First-principles data

orthorhombic MnPdF₄ in #65, start: HSE06 by DFT (HSE06) -> band gap of the HSE06 run from which G0W0 starts 2.34 eV